hexagonal La2O3 in P-3m1, interstitial N, in the growth that favours it most / r²SCAN with HSE06 band edges (remark: further charges may be stable) / E_f(q = -3, EF = E_VBM): 14.09 eV
ULi4O5 in I4/m, tetragonal, S-for-O substitution, site 8h at 0.09 0.71 0, in the growth that favours it most / r²SCAN with HSE06 band edges / E_f(q = +3, EF = E_VBM): -0.48 eV / E_f(q = +2, EF = E_VBM): -0.14 eV / E_f(q = +1, EF = E_VBM): 0.58 eV / E_f(q = 0, EF = E_VBM): 1.57 eV